Simulation summary

Ni2CeAs2 (P4/nmm) by r2SCAN meta-GGA -> unit cell volume 165.5 Å³, number of formula units Z 2
tungsten(VI) oxytetrafluoride (P-1) by DFT-LDA -> unit cell volume 312.5 Å³, number of atoms in the cell 24
ScTlSe2 (R-3m) by RPBE -> unit cell volume (hexagonal axes) 338.1 Å³, number of formula units Z 3, volume per atom 28.18 Å³
Fr2Sb3 (Fmmm) by PET-MAD-S 1.6 (machine-learned potential) -> unit cell volume 2083 Å³, number of atoms in the cell 40, volume per atom 52.08 Å³
RuCr2S5 (P-1) by r2SCAN+rVV10 -> unit cell volume (80 atoms) 1282 Å³
AlIn3Si2S2 (C2) by DFT (PBEsol) -> unit cell volume 405.4 Å³, number of formula units Z 2
Al2InC (C2/m) by SevenNet-l3i5 (machine-learned potential) -> unit cell volume 139.4 Å³, number of formula units Z 2
NiCuLaGe2 (I-4m2) by MACE-MPA-0 (machine-learned potential) -> unit cell volume (10 atoms) 179.2 Å³